- Cu₄La₄As₃P (Imm2, No. 44): BEEF-vdW (remark: doubtful: it includes the strain energy of another functional's geometry) formation energy referenced to the P63/mmc phases of LaCuP and LaCuAs 2.855 meV atom⁻¹